crystal  space group  functional  result
rhombohedral cesium calcium indium iodide (Cs3CaIn3I8)  R-3m, No. 166  r²SCAN+rVV10  field gradient Vzz (Cs) -5.75 ×10²¹ V/m²; field gradient's asymmetry (Cs) 0.20; quadrupole coupling size (Cs) 0.477 MHz; highest NQR line (Cs) 0.102 MHz; field gradient Vzz (Ca) 0.25 ×10²¹ V/m²; field gradient's asymmetry (Ca) 0.00
monoclinic V-Ni-Pt compound VNi6Pt2  C2/m, No. 12  DFT-r2SCAN  field gradient Vzz (V) 2.22 ×10²¹ V/m²; field gradient's asymmetry (V) 0.11; quadrupole coupling size (V) 2.79 MHz; highest NQR line (V) 0.598 MHz
tetragonal bismuth cobalt iron oxide (Bi2CoFeO6)  P4mm, No. 99  r²SCAN+U  field gradient Vzz (Co) 16.6 ×10²¹ V/m²; field gradient's asymmetry (Co) 0.00; quadrupole coupling size (Co) 168 MHz; highest NQR line (Co) 36.1 MHz; field gradient Vzz (Fe) -6.31 ×10²¹ V/m²; field gradient's asymmetry (Fe) 0.00
rhombohedral Zr-Mo-Fe compound ZrMo2Fe9  R-3m, No. 166  DFT-r2SCAN  field gradient Vzz (Zr) 7.20 ×10²¹ V/m²; field gradient's asymmetry (Zr) 0.00; quadrupole coupling size (Zr) 30.7 MHz; highest NQR line (Zr) 9.20 MHz; field gradient Vzz (Mo) 3.35 ×10²¹ V/m²; field gradient's asymmetry (Mo) 0.00
trigonal silver zinc aluminum fluoride (AgZnAlF6)  P-31c, No. 163  DFT-r2SCAN  field gradient Vzz (Ag) -1.73 ×10²¹ V/m²; field gradient's asymmetry (Ag) 0.00; field gradient Vzz (Zn) 2.57 ×10²¹ V/m²; field gradient's asymmetry (Zn) 0.00; quadrupole coupling size (Zn) 7.58 MHz; highest NQR line (Zn) 2.27 MHz
rhombohedral hafnium iridium silicide (Hf2Ir3Si)  R-3m, No. 166  DFT-r2SCAN  field gradient Vzz (Hf) 1.25 ×10²¹ V/m²; field gradient's asymmetry (Hf) 0.00; quadrupole coupling size (Hf) 101 MHz; highest NQR line (Hf) 21.7 MHz; field gradient Vzz (Si) -2.36 ×10²¹ V/m²; field gradient's asymmetry (Si) 0.00
triclinic AgCN4H4  P-1, No. 2  r²SCAN+rVV10  field gradient Vzz (Ag) -14.8 ×10²¹ V/m²; field gradient's asymmetry (Ag) 0.59; field gradient Vzz (C) 2.50 ×10²¹ V/m²; field gradient's asymmetry (C) 0.37
tetragonal Ta-V-Ru compound Ta4VRu5  P4/mmm, No. 123  DFT-r2SCAN  field gradient Vzz (V) 0.94 ×10²¹ V/m²; field gradient's asymmetry (V) 0.00; quadrupole coupling size (V) 1.19 MHz; highest NQR line (V) 0.254 MHz
CrTaTe4  C2/m  r²SCAN+rVV10  field gradient Vzz (Cr) 2.16 ×10²¹ V/m²; field gradient's asymmetry (Cr) 0.91; quadrupole coupling size (Cr) 7.83 MHz; highest NQR line (Cr) 4.42 MHz; field gradient Vzz (Ta) -15.5 ×10²¹ V/m²; field gradient's asymmetry (Ta) 0.64
triclinic C22H24N4NiO8  P-1, No. 2  r²SCAN+rVV10  field gradient Vzz (Ni) -5.04 ×10²¹ V/m²; field gradient's asymmetry (Ni) 0.15; quadrupole coupling size (Ni) 19.7 MHz; highest NQR line (Ni) 9.91 MHz
Hf2TiNi4Si4  Immm  DFT-r2SCAN  field gradient Vzz (Hf) -11.6 ×10²¹ V/m²; field gradient's asymmetry (Hf) 0.86; quadrupole coupling size (Hf) 949 MHz; highest NQR line (Hf) 187 MHz; field gradient Vzz (Ti) -1.31 ×10²¹ V/m²; field gradient's asymmetry (Ti) 0.08
rhombohedral barium plutonium bromide (BaPuBr6)  R-3, No. 148  r²SCAN+U  field gradient Vzz (Ba) 0.26 ×10²¹ V/m²; field gradient's asymmetry (Ba) 0.00; quadrupole coupling size (Ba) 1.51 MHz; highest NQR line (Ba) 0.755 MHz; field gradient Vzz (Br) 13.4 ×10²¹ V/m²; field gradient's asymmetry (Br) 0.25
Ba8PdPt2In  P2/m  DFT-r2SCAN  field gradient Vzz (Pd) -4.71 ×10²¹ V/m²; quadrupole coupling size (Pd) 75.2 MHz; highest NQR line (Pd) 22.6 MHz; field gradient Vzz (In) 7.97 ×10²¹ V/m²; field gradient's asymmetry (In) 0.94
tetragonal magnesium zinc cobalt oxide (Mg14ZnCoO16)  P4/mmm, No. 123  r²SCAN+U  field gradient Vzz (Zn) -0.26 ×10²¹ V/m²; field gradient's asymmetry (Zn) 0.02; quadrupole coupling size (Zn) 0.767 MHz; highest NQR line (Zn) 0.230 MHz; field gradient Vzz (Co) 10.7 ×10²¹ V/m²; field gradient's asymmetry (Co) 0.10
triclinic C11H13FN2O5  P-1, No. 2  r²SCAN+rVV10  field gradient Vzz (F) 28.7 ×10²¹ V/m²; field gradient's asymmetry (F) 0.04
monoclinic Cu2Li2TeO6  C2/m, No. 12  r²SCAN+U  field gradient Vzz (Li) -0.091 ×10²¹ V/m²; field gradient's asymmetry (Li) 0.29; quadrupole coupling size (Li) 0.088 MHz; highest NQR line (Li) 0.045 MHz; field gradient Vzz (Cu) -14.0 ×10²¹ V/m²; field gradient's asymmetry (Cu) 0.16